Simulation summary

formula	space group	case	functional	strain normal to the (0001) plane [%]
LaYNi4Ga2	#187	(0001) in-plane biaxial strain of +1.2%	r²SCAN	-1.398
RaMgPH	#156	(0001) in-plane biaxial strain of -1%	r²SCAN	0.899
HfSSe	#156	(0001) in-plane biaxial strain of -3%	r2SCAN+D3(BJ)	1.238
Sn2O3	R-3	+2.4% biaxial strain in the (0001) plane	r2SCAN+rVV10	-2.634